Formula  Space group  System  Method  Remark  Result
Co4Al4GaGe  P-3m1  2 + 2 superlattice  SevenNet-l3i5 (machine-learned potential)  -  volume 13.6 Å³/atom
Ca3Cu8Sn4  P63mc  -  r2SCAN  -  bulk modulus 79 GPa
CuNi2AsO6  R3  -  r2SCAN+U and HSE06  -  elastic constant (C15) 0.6 GPa
Sr3As4(010)/CsPbCl3(110) heterojunction  -  -  r2SCAN+rVV10 with HSE06 band edges  -  valence offset (film less substrate) 0.56 eV
AgMnS2  P-1  -  r2SCAN  -  largest spin moment within a sphere 3.67 μB
Cs2UO4  I4/mmm  -  r2SCAN  -  isochoric specific heat at 298 K 0.267 J/(g K)
C11H9N5O8  Cc  -  r2SCAN+rVV10  -  calculated least direct gap 1.73 eV
Y2IrSn2  C2/m  -  r2SCAN  -  volume 24.1 Å³/atom
C3H4N4O  P21/c  -  r2SCAN+rVV10  -  electrons per atom (filled shells, N 2p) 3.7; band centre from the valence band top (filled shells, N 2p) -4.11 eV
La2CuSiN  P21/m  -  r2SCAN  -  colour CIELAB (L*) 65; colour CIELAB (a*) 4; colour CIELAB (b*) -2; colour CIELAB (C*) 4
Li2SnVBr6  R3  -  r2SCAN+U+rVV10 shifted to the HSE06 gap  -  onset of direct absorption at 1 per μm 3.63 eV; calculated onset above band gap 0.11 eV; onset of direct absorption at 10 per μm 3.79 eV; direct absorption at 589 nm 0.00 per μm; efficiency of an ideal solar cell 0.5 μm thick by direct absorption 0.8 %
CaVMnP2  I-4m2  -  r2SCAN  -  states at the Fermi level per eV per atom of its element (Ca 3d) 0.18; states at the Fermi level per eV per atom of its element (V 3d) 0.95; states at the Fermi level per eV per atom of its element (Mn 3d) 0.42; states at the Fermi level per eV per atom of its element (P 3p) 0.12
Ta2Ru5B2P  P4/mbm  -  r2SCAN  -  permittivity at 633 nm (ε1) 19; permittivity at 633 nm (ε2) 25
ZrCuB  Cmcm  -  r2SCAN  -  states at the Fermi level 0.27 per eV per atom
YScIn2N4  P2/m  V_In⁰ (site 1 of 2), 32-atom cell  rev-vdW-DF2  doubtful: the moment doesn't fit the electron count, so bands are partly filled on this k-mesh  net spin moment of the cell 2.892 μB; largest spin moment on one atom 0.254 μB
Sc2TiO5  Cmc21  at 600 K  r2SCAN  -  cubic forces at classical thermal displacements percent of harmonic 19; four phonon percent of heat carrying phonons scattering 15; tunnelling percent of conductivity 22